At the r2SCAN+rVV10 level, La6SSb2Se3 (C2/m, No. 12) shows a cell volume V of 716.6 Å³ and a number of formula units Z of 2. According to DFT (r2SCAN), SrCuCrF7 (C2/c) has a cell volume (Z = 4) of 558.8 Å³ and a volume per atom of 13.97 Å³. At the DFT (r2SCAN) level, Na5AgGe2S7 (C2/c) shows a unit cell volume of 1347 Å³ and a number of atoms in the cell of 60. According to LAK, face-centered cubic Hf has a unit-cell volume (4 atoms) of 94.51 Å³.